monoclinic Pu$_{2}$Rb$_{3}$Te$_{6}$Th in C2/m by r2SCAN+rVV10 → unit cell volume 937.2 Å³, number of atoms in the cell 24, volume per atom 39.05 Å³
monoclinic Al$_{3}$Cu$_{7}$ in C2/m by EAM (force field) → unit cell volume 244.1 Å³, number of atoms in the cell 20, volume per atom 12.20 Å³
cubic PdPt$_{3}$Sn$_{4}$Ti$_{4}$ in P$\bar{4}$3m by PET-MAD-S 1.6 (machine-learned potential) → unit cell volume 236.9 Å³, number of formula units Z 1
orthorhombic As$_{2}$IrMnSr in F222 by DFT (PBEsol) → unit cell volume (20 atoms) 384.8 Å³, volume per atom 19.24 Å³
tetragonal BaO$_{6}$SrTi$_{2}$ in P4/mmm by PET-MAD-S 1.6 (machine-learned potential) → unit cell volume 123.3 Å³, number of atoms in the cell 10
B5N2P2As in Cm by rev-vdW-DF2 → unit cell volume (Z = 2) 192.5 Å³
tetragonal Ge$_{2}$Mn$_{2}$U in I4/mmm by r2SCAN meta-GGA → unit cell volume 182.5 Å³, number of formula units Z 2
orthorhombic Cd$_{2}$MgTe$_{4}$Zn in P222$_{1}$ by MACE-MPA-0 (machine-learned potential) → unit cell volume 550.2 Å³, number of atoms in the cell 16
rock-salt MgS by PET-OMAD-S (machine-learned potential) → unit cell volume (8 atoms) 138.8 Å³
trigonal Ba$_{3}$P$_{2}$Se$_{8}$ in P$\bar{3}$m1 by r2SCAN+rVV10 → unit cell volume 376.5 Å³, number of formula units Z 1
HfAu2 in I4/mmm by r2SCAN meta-GGA → unit cell volume (6 atoms) 110.1 Å³
monoclinic C$_{3}$Hf$_{2}$N$_{3}$Ti$_{4}$ in Cm by DFT (PBEsol) → unit cell volume 248.7 Å³, number of formula units Z 2
tetragonal CoIrSi in P4/nmm by r2SCAN meta-GGA → unit cell volume 74.34 Å³, number of atoms in the cell 6, volume per atom 12.39 Å³
Cs2K2BeAs2 in R-3m by r2SCAN+rVV10 → unit cell volume (hexagonal axes) 794.6 Å³, number of formula units Z 3, volume per atom 37.84 Å³
monoclinic AgF$_{2}$Na in P2$_{1}$/m by DFT (PBEsol) → unit cell volume (8 atoms) 106.3 Å³, volume per atom 13.28 Å³
hexagonal As$_{2}$Se$_{3}$V$_{3}$ in P6$_{3}$/mmc by r2SCAN+rVV10 → unit cell volume (Z = 2) 303.7 Å³
SrAgCuSi2 in I-4m2 by HSE06 hybrid DFT → unit cell volume (Z = 2) 189.7 Å³
rhombohedral AgI$_{6}$MgSc in R3 by r2SCAN+rVV10 → unit cell volume (hexagonal axes, 27 atoms) 940.1 Å³
gamma-Bi$_{2}$MoO$_{6}$ by r2SCAN meta-GGA → unit cell volume (Z = 4) 501.8 Å³
BaMn2Si2 in I4/mmm by DFT (PBEsol) → unit cell volume (10 atoms) 193.5 Å³
orthorhombic AgB$_{2}$O$_{6}$Ta in Pmn2$_{1}$ by r2SCAN meta-GGA → unit cell volume 267.4 Å³, number of formula units Z 2, volume per atom 13.37 Å³
Li2SrGeS4 in I-42m by HSE06 hybrid DFT → unit cell volume (16 atoms) 336.2 Å³, volume per atom 21.01 Å³
tetragonal MgTb$_{2}$ in I4/mmm by r2SCAN+rVV10 → unit cell volume 173.0 Å³, number of atoms in the cell 6
cubic IrPt in Pm$\bar{3}$m by DFT (PBEsol) → unit cell volume 29.67 Å³, number of formula units Z 1